Computed values

CaTe2 (space group I4/mcm), holes
functional: r2SCAN+SOC
remark: The undoped crystal's own electrons and holes change the coefficient by 10 μV/K or more up to 10¹⁸ per cm³ at 300 K, up to 10¹⁹ at 600 K and up to 10²⁰ at 900 K, and the second set's often at heavier doping and lower temperature too. Those values, of which some even have their sign reversed, hang on the gap, and on giving electrons and holes the same relaxation time. r2SCAN usually makes a gap too narrow. HSE06 gives these bands a gap of 0.58 eV
S at carrier concentration 1e+18 cm⁻³ and T = 300 K: 360 μV/K
S at carrier concentration 1e+19 cm⁻³ and T = 300 K: 192 μV/K
S at carrier concentration 1e+20 cm⁻³ and T = 300 K: 59 μV/K

C6H6CuN5 (space group Pmmn), n-type conduction
functional: HSE06+SOC
S at carrier concentration 1e+18 cm⁻³ and T = 300 K: -637 μV/K
S at carrier concentration 1e+19 cm⁻³ and T = 300 K: -439 μV/K
S at carrier concentration 1e+20 cm⁻³ and T = 300 K: -246 μV/K
S at carrier concentration 1e+21 cm⁻³ and T = 300 K: -86 μV/K